At the PBEsol level, Rb2Ag2TiSe4 (space group C222) shows a polycrystalline shear wave velocity of 1.625 km s⁻¹ and a ΘD (elastic) of 178.0 K.
According to Stillinger-Weber (force field), Cd6Te4SSe (space group Cm, monoclinic) has a polycrystalline shear wave velocity of 2.035 km s⁻¹ and a ΘD (elastic) of 214.6 K.
At the PBEsol level, Co6Pd (space group R-3m) shows a polycrystalline shear wave velocity of 3.362 km s⁻¹ and a ΘD (elastic) of 500.3 K.
According to SevenNet-l3i5 (machine-learned potential), GdScCu4 (space group Pnnm) has a polycrystalline shear wave velocity of 1.565 km s⁻¹ and a ΘD (elastic) of 205.4 K.
At the HSE06 level, ordered NaBa0.25Sr0.75As (space group P-43m, cubic) shows a polycrystalline shear wave velocity of 2.159 km s⁻¹ and a ΘD (elastic) of 225.3 K.
According to PBEsol, CsPdBr3 (space group C2/m, monoclinic) has a polycrystalline shear wave velocity of 0.894 km s⁻¹ and a ΘD (elastic) of 90.46 K.
According to PBEsol, EuCuCoP2 (space group I-4m2, tetragonal) has a polycrystalline shear wave velocity of 3.168 km s⁻¹ and a ΘD (elastic) of 429.9 K.
At the MACE-MPA-0 (machine-learned potential) level, ordered Nb2WSi0.5Ge1.5 (space group Amm2, orthorhombic) shows a polycrystalline shear wave velocity of 3.019 km s⁻¹ and a ΘD (elastic) of 400.3 K.
At the PBEsol level, TlKS (space group Pnma, orthorhombic) shows a polycrystalline shear wave velocity of 1.139 km s⁻¹ and a ΘD (elastic) of 123.2 K.
According to PBEsol, BeZnS2 (space group Pmc21, orthorhombic) has a polycrystalline shear wave velocity of 3.652 km s⁻¹ and a ΘD (elastic) of 475.0 K.
At the MACE-MPA-0 (machine-learned potential) level, ordered MnAl0.75In0.25 (space group I4/mmm, tetragonal) (remark: doubtful: it relaxed to a cell whose proportions differ from the given one's by over 8%) shows a polycrystalline shear wave velocity of 3.226 km s⁻¹ and a ΘD (elastic) of 440.8 K.
At the r2SCAN level, CrCoGe (space group P-62m, hexagonal) (remark: doubtful: it relaxed to a cell whose proportions differ from the given one's by over 8%) shows a polycrystalline shear wave velocity of 2.956 km s⁻¹ and a ΘD (elastic) of 418.1 K.